Computed values

1. GeInTe (space group R-3m): r2SCAN+rVV10 softest optical mode frequency at q = 0 (negative if unstable) 32.97 cm^-1
2. Cl2Cs2F4Ti (space group C2/m), at 3 GPa: r²SCAN softest optical mode frequency at q = 0 (negative if unstable) 49.86 cm^-1